{"formula": "cubic perovskite CsCaCl3", "sg": "Pm-3m", "xc": "r²SCAN", "shear modulus [GPa]": 16, "Young's modulus [GPa]": 40}
{"formula": "silver bismuth telluride (AgBiTe₂)", "sg": "P3m1, no. 156", "xc": "r2SCAN+rVV10", "shear modulus [GPa]": 11.8, "Young's modulus [GPa]": 32.7}